Mg7In (space group I4/mmm) / r²SCAN / theoretical bandgap 0.00 eV